Calculated properties

Ag2CaIn, (10-10)-oriented slab, thickness t ≈ 8 Å (ordered-cell indices), Zn substitution at the outermost Ag sites by HISS (remark: doubtful) -> density of states N(E) averaged over approximately EF ± 0.2 eV 0.330 states/eV per atom
Pt5Sc2Zn(100) surface [Pbam], 13.9 Å thin film by OFR2 -> density of states N(E) averaged over approximately EF ± 0.2 eV 0.305 states/eV per atom
AgLa2Rh2 [P2/m], (001) biaxial strain, ε∥ = +2.4%, ε⊥ = 0 by PBEsol (remark: doubtful: it relaxed to a cell whose proportions differ from the given one's by over 8%) -> density of states N(E) averaged over approximately EF ± 0.2 eV 0.638 states/eV per atom, E(ε) − E(0) 14.80 meV per atom, avg. in-plane stress (+ = tension) 4.082 GPa
GaNiRhSc [F-43m] by HISS -> density of states N(E) averaged over approximately EF ± 0.2 eV 0.541 states/eV per atom, average electron speed at the Fermi level 5.258 10⁵ m/s
Ru4RhAg [P-6m2] by optPBE-vdW -> density of states N(E) averaged over approximately EF ± 0.2 eV 1.129 states/eV per atom
Ni2SrZr [P4/mmm] by MS0 -> density of states N(E) averaged over approximately EF ± 0.2 eV 0.632 states/eV per atom, average electron speed at the Fermi level 3.811 10⁵ m/s
Cu2MnSe4Y [I-42m] by AM05 -> density of states N(E) averaged over approximately EF ± 0.2 eV 0.520 states/eV per atom, spin polarisation of the electronic states near the Fermi level 98.80 %, highest spin moment of any atom 3.716 Bohr magnetons
AlTaTiW(110) surface [P4mm], 11.5 Å thin film by r²SCAN -> density of states N(E) averaged over approximately EF ± 0.2 eV 0.698 states/eV per atom
Mn3Sn2, (10-11) film, about 9 Å thick by HSE06 (remark: not the ground state; doubtful: the result may owe much to the strain of another method's geometry) -> density of states N(E) averaged over approximately EF ± 0.2 eV 0.382 states/eV per atom, spin polarisation of the electronic states near the Fermi level -20.52 %, highest spin moment of any atom 3.664 Bohr magnetons
MoP [P63/mmc], +1% equibiaxial strain in (0001) by r²SCAN -> density of states N(E) averaged over approximately EF ± 0.2 eV 0.406 states/eV per atom, average electron speed at the Fermi level 6.066 10⁵ m/s, E(ε) − E(0) 3.019 meV per atom, avg. in-plane stress (+ = tension) 3.555 GPa
Al4NiRhRu2 [Pmm2], under uniaxial strain of -1% in the [100] direction by r²SCAN -> density of states N(E) averaged over approximately EF ± 0.2 eV 0.206 states/eV per atom, E(ε) − E(0) 1.176 meV per atom, uniaxial stress (+ tensile, − compressive) -2.907 GPa
InPt3 [I4/mmm], under uniaxial strain of +1.6% in the [110] direction by PBEsol -> density of states N(E) averaged over approximately EF ± 0.2 eV 0.883 states/eV per atom, average electron speed at the Fermi level 3.304 10⁵ m/s, E(ε) − E(0) 1.741 meV per atom, uniaxial stress (+ tensile, − compressive) 2.061 GPa